Within PET-OMat-S (machine-learned potential), Fe₂IrPtNi₄ (space group Pmm2, orthorhombic) is found to have a unit cell volume (Z = 1) of 97.86 Å³.
Nd2AlGe2As4 (space group C2/m) was studied in r²SCAN, where its unit cell volume equals 833.0 Å³ and its number of atoms in the cell equals 36.
BaCdAsF (space group P4/nmm, tetragonal) was studied in r²SCAN, where its cell volume V equals 189.1 Å³, its number of formula units Z equals 2 and its volume per atom equals 23.64 Å³.
Within HISS, RuNi₂Zn₃ (space group P4/mmm, tetragonal) is found to have a conventional cell volume of 73.13 Å³ and a number of formula units Z of 1.
Within r²SCAN, Sc3Os3GeSi2 (space group P-62m) is found to have a conventional cell volume (Z = 1) of 141.0 Å³.
Within HSE06, Ba₂HgWO₆ (space group I-42m, tetragonal) is found to have a conventional cell volume (20 atoms) of 376.8 Å³ and a volume per atom of 18.84 Å³.
FeNiCo16 (space group C2/m) was studied in r²SCAN, where its unit cell volume equals 391.1 Å³ and its number of atoms in the cell equals 36.
Within r2SCAN+rVV10, Gd₃AsS₂ (space group P-3m1, trigonal) is found to have a cell volume V (Z = 1) of 136.6 Å³.
Zn₆Sc₅N₉ (space group R-3m, rhombohedral) was studied in r²SCAN, where its volume of the unit cell (hexagonal axes) equals 682.2 Å³ and its number of formula units Z equals 3.
V₃NbFe₂ (space group P4/mmm, tetragonal) was studied in SevenNet-0 (machine-learned potential) (remark: doubtful: it relaxed to a cell whose proportions differ from the given one's by over 8%), where its unit cell volume (6 atoms) equals 79.30 Å³.
Within r²SCAN, Ca₅Sm₂Rh (space group C2/m, monoclinic) is found to have a conventional cell volume of 1214 Å³ and a number of atoms in the cell of 32.
CuO (space group Fm-3m) was studied in SevenNet-l3i5 (machine-learned potential), where its conventional cell volume equals 76.06 Å³, its number of formula units Z equals 4 and its volume per atom equals 9.508 Å³.